Computed values

Compound	Space group	Method	K$_0$ [GPa]
trigonal AgNiAlF$_6$	No. 163	r2SCAN+U	63
orthorhombic CaO$_2$	No. 71	r2SCAN meta-GGA	102